We ran DFT-r2SCAN on zinc hexafluorostannate (P-31c) and found that its shear modulus μ is 29.3 GPa, its modulus of elasticity in tension is 70.2 GPa, its Poisson's ratio is 0.20, its mass density is 4.79 g/cm³, its bulk modulus −V(∂P/∂V) is 36.2 GPa and its universal anisotropy index A^U is 0.81.
We ran DFT-r2SCAN on Ca1 Cl1 In1 O2 (C2/m) and found that its shear modulus μ is 22 GPa and its modulus of elasticity in tension is 58 GPa.
When C22H30FeO4 (P-1) is calculated with r2SCAN+rVV10, the shear modulus μ is 6.4 GPa, the modulus of elasticity in tension is 16.2 GPa, the Poisson's ratio is 0.26, the mass density is 1.43 g/cm³, the bulk modulus −V(∂P/∂V) is 11.1 GPa and the universal anisotropy index A^U is 1.3.
When O2 Pb1 Sc2 (I4/mmm) is calculated with DFT-r2SCAN, the shear modulus μ is 30.3 GPa and the modulus of elasticity in tension is 80 GPa.
We ran DFT-r2SCAN on Nb1 Ti3 Zn8 (P3m1) and found that its shear modulus μ is 79.9 GPa, its modulus of elasticity in tension is 198 GPa, its Poisson's ratio is 0.24, its mass density is 7.12 g/cm³, its bulk modulus −V(∂P/∂V) is 127 GPa and its universal anisotropy index A^U is 0.01.
We ran r2SCAN+U on Ruddlesden–Popper Sr2FeO3F and found that its shear modulus μ is 51 GPa and its modulus of elasticity in tension is 133 GPa.
When BaRhCuSb2 (P4/nmm) is calculated with DFT-r2SCAN, the shear modulus μ is 34.9 GPa, the modulus of elasticity in tension is 91.0 GPa, the Poisson's ratio is 0.31, the mass density is 7.73 g/cm³, the bulk modulus −V(∂P/∂V) is 77.9 GPa and the universal anisotropy index A^U is 0.06.
When CrAl4 (Im-3m) is calculated with DFT-r2SCAN, the shear modulus μ is 71 GPa and the modulus of elasticity in tension is 171 GPa.